DFT results

Task: estimate the rev-vdW-DF2 result for WMoSe₄ (space group P3̄m1).
Answer: unit cell volume (12 atoms) 247.2 Å³ and volume per atom 20.60 Å³

Q: What does DFT (r2SCAN) give for Na₂SnP₄O₁₂ (space group P4/n)?
A: The unit cell volume is 484.1 Å³, the number of formula units Z is 2 and the volume per atom is 12.74 Å³.

Q: What does r2SCAN+D3(BJ) give for Hf4TeS3H4Br4 (space group R3m)?
A: The unit cell volume (hexagonal axes) is 896.7 Å³, the number of formula units Z is 3 and the volume per atom is 18.68 Å³.

Q: What does DFT (r2SCAN) give for MoSi2-type Ti₂Zn?
A: The unit cell volume is 96.46 Å³ and the number of formula units Z is 2.

Q: What does PET-MAD-S 1.6 (machine-learned potential) give for Sr4H3F5 (space group P-43m)?
A: The unit cell volume (Z = 1) is 194.0 Å³ and the volume per atom is 16.17 Å³.

Q: What does r2SCAN+SOC give for In₇Pb₂ (space group P3̄1m)?
A: The unit cell volume (Z = 1) is 247.9 Å³.

Q: What does DFT-PBEsol give for Cs3Sb2I9 (space group P-3m1)?
A: The unit cell volume (14 atoms) is 621.9 Å³ and the volume per atom is 44.42 Å³.

Q: What does DFT (r2SCAN) give for K₂ZrWO₆ (space group P4/mmm)?
A: The unit cell volume (10 atoms) is 133.2 Å³.

Q: What does DFT (r2SCAN) give for WTi₂SiC₄ (space group P3m1)?
A: The unit cell volume (Z = 1) is 98.65 Å³ and the volume per atom is 12.33 Å³.

Task: estimate the DFT-PBEsol result for Cr₃S₄ (space group R3̄).
Answer: unit cell volume (hexagonal axes, Z = 6) 649.2 Å³

Q: What does DFT-PBE give for PdSn₄ (space group Ccce)?
A: The unit cell volume (20 atoms) is 505.4 Å³ and the volume per atom is 25.27 Å³.

Task: estimate the MACE-MPA-0 (machine-learned potential) result for barium carbonate (space group R3m).
Answer: unit cell volume (hexagonal axes) 241.8 Å³ and number of atoms in the cell 15

Task: estimate the DFT (r2SCAN) result for Ni2AuSn4 (space group R-3m).
Answer: unit cell volume (hexagonal axes) 414.5 Å³ and number of atoms in the cell 21

Q: What does DFT-PBEsol give for Ti₅Co₄Ag (space group P4/mmm)?
A: The unit cell volume (10 atoms) is 134.1 Å³.

Task: estimate the MACE-MPA-0 (machine-learned potential) result for SrSnS₃ (space group Pnma).
Answer: unit cell volume (Z = 4) 468.0 Å³ and volume per atom 23.40 Å³

Task: estimate the r2SCANh result for LaMoN3 (space group Pmc21).
Answer: unit cell volume (Z = 2) 136.9 Å³

Task: estimate the rev-vdW-DF2 result for Ge₄Zn₂O₄BrCl₃ (space group P1).
Answer: unit cell volume 251.4 Å³ and number of formula units Z 1

Q: What does DFT-PBEsol give for NiPt₃ (space group P4/mmm)?
A: The unit cell volume is 55.76 Å³ and the number of formula units Z is 1.

Task: estimate the hybrid DFT (HSE06) result for hexagonal zinc telluride (space group P6₃mc).
Answer: unit cell volume 116.0 Å³ and number of atoms in the cell 4

Q: What does hybrid DFT (HSE06) give for K2Ge2Se5 (space group P21/c)?
A: The unit cell volume (72 atoms) is 2426 Å³.

Q: What does DFT (r2SCAN) give for K₂Zn₂Mo₃O₁₂ (space group P2₁/c)?
A: The unit cell volume (Z = 4) is 1221 Å³.

Q: What does optB88-vdW give for TiZr4S3Se7 (space group P3m1)?
A: The unit cell volume is 366.8 Å³, the number of atoms in the cell is 15 and the volume per atom is 24.45 Å³.

Task: estimate the DFT-PBEsol result for HgTaNi₂ (space group P4/mmm).
Answer: unit cell volume 58.57 Å³ and number of atoms in the cell 4

Q: What does r2SCAN+rVV10 give for CsCl-type CsBr (space group Pm-3m)?
A: The unit cell volume is 77.34 Å³ and the number of atoms in the cell is 2.

Q: What does vdW-DF give for LaMg2Si2 (space group I4/mmm)?
A: The unit cell volume (10 atoms) is 225.0 Å³ and the volume per atom is 22.50 Å³.

Q: What does DFT-PBEsol give for W₂GeC (space group P6₃/mmc)?
A: The unit cell volume is 105.1 Å³ and the number of atoms in the cell is 8.

Task: estimate the DFT-PBEsol result for Ba₃Mn₂O₃S₄ (space group P6₃).
Answer: unit cell volume 502.3 Å³ and number of formula units Z 2

Q: What does MACE-MPA-0 (machine-learned potential) give for Zr₂Ru₃PdSi₃ (space group Amm2)?
A: The unit cell volume is 276.7 Å³ and the number of atoms in the cell is 18.

Q: What does DFT (r2SCAN) give for LaBi₃TeO₈ (space group Cm)?
A: The unit cell volume (Z = 2) is 454.0 Å³.

Q: What does DFT-PBEsol give for Ta₅N₆ (space group P6₃/mcm)?
A: The unit cell volume is 239.1 Å³, the number of atoms in the cell is 22 and the volume per atom is 10.87 Å³.

Task: estimate the DFT (r2SCAN) result for Ba₂₈Al₁₁ (space group Imm2).
Answer: unit cell volume 3526 Å³, number of atoms in the cell 78 and volume per atom 45.21 Å³

Q: What does DFT (r2SCAN) give for PtNiCu₂Al₄ (space group Pmmm)?
A: The unit cell volume is 104.0 Å³, the number of formula units Z is 1 and the volume per atom is 13.00 Å³.